[DFT (r2SCAN)] Al4CuIrBa2 (Amm2, #38): volume of the unit cell (16 atoms) = 381.7 Å³
[DFT (r2SCAN)] Zn3PbLi2Cl12 (P-31m, #162): volume of the unit cell = 416.2 Å³, number of formula units Z = 1, volume per atom = 23.12 Å³
[DFT (r2SCAN)] SnHfPt2 (P63/mmc, #194): volume of the unit cell = 148.5 Å³, number of atoms in the cell = 8, volume per atom = 18.56 Å³
[HISS] Ti4IrRh (P4/mmm): volume of the unit cell (6 atoms) = 89.73 Å³
[AM05] hcp dysprosium (P63/mmc, #194): volume of the unit cell = 60.76 Å³, number of atoms in the cell = 2
[DFT (r2SCAN)] InTiC (P3m1, #156): volume of the unit cell = 93.48 Å³, number of formula units Z = 2
[hybrid DFT (HSE06)] Sc6SbAs3Se2 (C2, #5): volume of the unit cell (24 atoms) = 506.5 Å³, volume per atom = 21.10 Å³
[DFT (r2SCAN)] AlFe4Si3 (R-3m, #166): volume of the unit cell (hexagonal axes) = 249.1 Å³, number of formula units Z = 3